| Compound | Space group | Method | Result |
|---|---|---|---|
| Sr3NF3 | Pm-3m | r2SCAN | constant-volume heat capacity at 50 K 42.0 J/(mol K); constant-volume heat capacity at 100 K 99.4 J/(mol K); constant-volume heat capacity at 200 K 145.6 J/(mol K); constant-volume heat capacity at 298 K 160.3 J/(mol K); constant-volume heat capacity at 600 K 170.8 J/(mol K); constant-volume heat capacity at 1000 K 172.9 J/(mol K) |
| Ni8RhSe8 | Fm-3m | r2SCAN | hull distance 8 meV atom⁻¹; E<sub>coh</sub> 4.04 eV per atom; DOS at E<sub>F</sub> 0.82 per eV per atom; bare electronic specific heat coefficient γ 32.8 mJ/(mol K²); ρ 6.91 g/cm^3 |
| BeFeSiO4 | R-3 | r2SCAN+U, quasi-harmonic to first order, at constant pressure, with the electrons' part, if any | constant-pressure heat capacity C<sub>p</sub> at 300 K calculated with r2SCAN+U 111.3 J/(mol K) |
| Fe<sub>7</sub>Co<sub>3</sub> | P3m1, trigonal | PBEsol+DMFT | electronic specific heat coefficient C<sub>el</sub>/T 147.2 mJ/(mol K²) |